YB2C2 (space group P4/mbm) by r²SCAN => hyperbolic spectral bandwidth Δ(ħω) 0.13 eV, average interband ε₂ between 800 and 2500 nm 7.2
ZnSc4GeC2 (space group P-6m2) by r²SCAN => hyperbolic spectral bandwidth Δ(ħω) 0.35 eV, average interband ε₂ between 800 and 2500 nm 18
Hf2Ni3Cu4 (space group C2/m) by r²SCAN => hyperbolic spectral bandwidth Δ(ħω) 0.00 eV, average interband ε₂ between 800 and 2500 nm 63
AgRhSr2 (space group Amm2) by r²SCAN => hyperbolic spectral bandwidth Δ(ħω) 0.00 eV, average interband ε₂ between 800 and 2500 nm 30
AuPdTe4 (space group C2/m) by r²SCAN+rVV10 => hyperbolic spectral bandwidth Δ(ħω) 0.00 eV, average interband ε₂ between 800 and 2500 nm 67
Al2Ag3Y (space group Cmcm) by r²SCAN => hyperbolic spectral bandwidth Δ(ħω) 0.00 eV, average interband ε₂ between 800 and 2500 nm 38
La2Ge3Si (space group Pmm2) by r²SCAN => hyperbolic spectral bandwidth Δ(ħω) 0.00 eV, average interband ε₂ between 800 and 2500 nm 36
SrNbO3 (space group I4/mcm) by r²SCAN => hyperbolic spectral bandwidth Δ(ħω) 0.00 eV, average interband ε₂ between 800 and 2500 nm 0.28